First-principles data

r2SCAN meta-GGA run on Mo₇V₅P₄ (C2, no. 5) finished: volume of the conventional unit cell = 441.6 Å³, number of atoms in the cell = 32
r2SCAN+U+rVV10 run on PdFeBr₅ (C2/c, no. 15) finished: unit cell volume = 859.0 Å³, number of formula units Z = 4
r2SCAN meta-GGA run on WMgLaKO₆ (Pc, no. 7) finished: unit cell volume (Z = 2) = 248.4 Å³
HSE06 hybrid DFT run on W₂V₃ (R3̄m, no. 166) finished: unit cell volume (hexagonal axes, Z = 3) = 211.6 Å³
DFT (PBEsol) run on VMnCsCl₆ (P312, no. 149) finished: volume of the conventional unit cell = 266.9 Å³, number of formula units Z = 1
rVV10 run on WHf₂Se₂Te₄ (P3m1, no. 156) finished: unit cell volume (Z = 1) = 248.8 Å³, volume per atom = 27.65 Å³
r2SCAN meta-GGA run on Mn2CoB2 (Cmmm) finished: volume of the unit cell = 91.80 Å³, number of formula units Z = 2
PET-OMat-S (machine-learned potential) run on Ni₃Nb (Pmmn, no. 59) finished: volume of the unit cell (8 atoms) = 98.88 Å³
r2SCAN meta-GGA run on Pt₂PdSc₄ (I4/mmm, no. 139) finished: unit-cell volume (14 atoms) = 261.9 Å³
DFT (PBEsol) run on GaAlFe₄Cr₂ (P4̄m2, no. 115) (remark: doubtful) finished: cell volume = 92.61 Å³, number of formula units Z = 1
PET-MAD-S 1.6+D3(BJ) (machine-learned potential) run on ordered Sb₂S₁.₅Te₁.₅ (Cm, no. 8) finished: volume of the conventional unit cell (20 atoms) = 578.5 Å³, volume per atom = 28.93 Å³
r2SCAN+rVV10 run on ArBiCl₃ (R3m, no. 160) finished: unit cell volume (hexagonal axes, 15 atoms) = 473.9 Å³, volume per atom = 31.59 Å³
r2SCAN+D4 run on InAl₂GaAsBi₃ (Pm, no. 6) finished: unit cell volume (8 atoms) = 245.8 Å³, volume per atom = 30.72 Å³
CHGNet 0.3.0 (machine-learned potential) run on AuCd (P-6m2) (remark: doubtful: it relaxed to a cell whose proportions differ from the given one's by over 8%) finished: unit cell volume = 40.60 Å³, number of atoms in the cell = 2
MACE-MPA-0 (machine-learned potential) run on ditantalum pentoxide (Cm, no. 8) finished: cell volume (42 atoms) = 555.0 Å³, volume per atom = 13.21 Å³
DFT (PBEsol) run on NiPdSi₂ (Pmn2₁, no. 31) finished: unit-cell volume (Z = 2) = 106.1 Å³
DFT (PBE) run on RbCsFCl (P4mm, no. 99) finished: volume of the conventional unit cell (4 atoms) = 142.5 Å³
DFT (PBEsol) run on NiCoFe₂B₄ (Pm, no. 6) finished: cell volume = 122.5 Å³, number of formula units Z = 2, volume per atom = 7.656 Å³
r2SCAN meta-GGA run on anti-NiAs-type niobium(III) nitride finished: cell volume (Z = 2) = 43.36 Å³
DFT (PBEsol) run on niobium monophosphide (Fm3̄m, no. 225) finished: cell volume V = 126.5 Å³, number of formula units Z = 4
r2SCAN+rVV10 run on BiAcO₂Te (I4mm, no. 107) finished: volume of the unit cell (10 atoms) = 221.6 Å³
r2SCAN meta-GGA run on Ru16Si15Sb (Fm-3m) finished: cell volume V = 1623 Å³, number of formula units Z = 4, volume per atom = 12.68 Å³
DFT (PBE) run on Cd₂STe (P4/mmm, no. 123) (remark: doubtful) finished: volume of the unit cell = 99.06 Å³, number of formula units Z = 1, volume per atom = 24.76 Å³
r2SCAN meta-GGA run on HoBi2O4I (P4/mmm) finished: unit-cell volume = 147.0 Å³, number of formula units Z = 1
r2SCAN+rVV10 run on KHg2F8 (C2/m) finished: volume of the conventional unit cell (22 atoms) = 369.6 Å³, volume per atom = 16.80 Å³
WC run on NbOS (Cmmm, no. 65) finished: unit cell volume (12 atoms) = 183.3 Å³
r2SCAN meta-GGA run on Pd₁₃P₂ (P1̄, no. 2) finished: volume of the conventional unit cell (15 atoms) = 227.4 Å³
vdW-DF-cx run on CuAuSr₂ (Fm3̄m, no. 225) finished: volume of the conventional unit cell = 416.5 Å³, number of atoms in the cell = 16
HSE06 hybrid DFT run on cubic monocalcium silicate perovskite finished: volume of the conventional unit cell = 45.40 Å³, number of atoms in the cell = 5, volume per atom = 9.079 Å³
BEEF-vdW run on titanium(III) oxybromide (Pmmn, no. 59) finished: unit cell volume (6 atoms) = 121.3 Å³
r2SCAN meta-GGA run on Sn₄Pt₃ScLa₂ (P4̄m2, no. 115) finished: cell volume (10 atoms) = 235.5 Å³
BLYP run on V₃C₂ (R3̄c, no. 167) finished: conventional cell volume (hexagonal axes) = 321.0 Å³, number of formula units Z = 6